Computed values

When antifluorite K2S is calculated with DFT-LDA, the cell volume (12 atoms) is 373.9 Å³. When In4AlSb3As2 (Imm2) is calculated with HSEsol, the cell volume is 604.9 Å³, the number of formula units Z is 2 and the volume per atom is 30.25 Å³. When PtNiMo2Ti8 (I4/mmm, tetragonal) is calculated with r2SCAN meta-GGA, the cell volume is 376.3 Å³ and the number of atoms in the cell is 24. When rock-salt NaCl (Fm-3m) is calculated with DFT (PBEsol), the cell volume is 176.6 Å³, the number of formula units Z is 4 and the volume per atom is 22.08 Å³. When Nb3K2RbO9 (P3m1, trigonal) is calculated with DFT (PBEsol), the cell volume is 195.2 Å³ and the number of formula units Z is 1. We ran r2SCAN+D4 on zinc-blende GaSb (F-43m, cubic) and found that its cell volume is 227.5 Å³ and its number of formula units Z is 4. We ran DFT (PBEsol) on InCdCuO3 (P3m1, trigonal) and found that its cell volume (Z = 1) is 73.00 Å³ and its volume per atom is 12.17 Å³. We ran SevenNet-l3i5 (machine-learned potential) on UGeO4 (I41/amd, tetragonal) and found that its cell volume is 334.3 Å³, its number of atoms in the cell is 24 and its volume per atom is 13.93 Å³.